{"compound": "Al2AsSb", "space_group": "P-4m2", "method": "GAM", "B_0 [GPa]": 52}
{"compound": "RbKAgNbO4", "space_group": "I-4", "method": "GGA-PBEsol", "B_0 [GPa]": 45}
{"compound": "Mg3Cd4S5Se2", "space_group": "R3m", "method": "GGA-PBEsol", "B_0 [GPa]": 56}
{"compound": "NbAsO4", "space_group": "P-1", "method": "r²SCAN", "B_0 [GPa]": 44}
{"compound": "SrFe2OS2", "space_group": "Pmmn", "method": "r²SCAN", "B_0 [GPa]": 60}
{"compound": "ScPSe4", "space_group": "C2/m", "method": "r²SCAN+rVV10", "B_0 [GPa]": 24}
{"compound": "CaPd2Ge2", "space_group": "I4/mmm", "method": "r²SCAN", "B_0 [GPa]": 97}
{"compound": "YZnAl3", "space_group": "I4mm", "method": "r²SCAN", "B_0 [GPa]": 84}
{"compound": "Sc5N4", "space_group": "R-3m", "method": "r²SCAN", "B_0 [GPa]": 154}
{"compound": "BaPbZn2Sb2F2", "space_group": "P21/m", "system": "2 + 2 superlattice", "method": "PET-MAD-S 1.6 (machine-learned potential)", "B_0 [GPa]": 31}
{"compound": "C12H20N6O2", "space_group": "P-1", "method": "r²SCAN+rVV10", "B_0 [GPa]": 13}
{"compound": "Ce3Pr", "space_group": "Pm-3m", "method": "r²SCAN", "B_0 [GPa]": 15}